First-principles data

[r2SCAN] calcium phosphide (Ca3P2) in P-3m1: unit cell volume (Z = 1) = 133.1 Å³
[MACE-MPA-0 (machine-learned potential)] Ge3TiO8 in P-43m: unit cell volume (Z = 1) = 111.9 Å³, volume per atom = 9.326 Å³
[PBE] Ta3CoW2Mo3 in R3: unit cell volume (hexagonal axes, 27 atoms) = 436.5 Å³
[r2SCAN] RbTaV2O8 in Pnma: unit cell volume = 757.9 Å³, number of formula units Z = 4, volume per atom = 15.79 Å³